Calculated properties

When Co on the Al site (Co(Al)) in Al25Si12.5O62.5 glass (at.%) is calculated with HSE06 (remark: this method failed its lab check; a learned potential made the glass; HSE06 spreads holes too much in silica), the standard deviation of the (+1/0) charge transition level above the VBM across sites is 0.28 eV and the standard deviation of the (0/-1) charge transition level above the VBM across sites is 0.43 eV.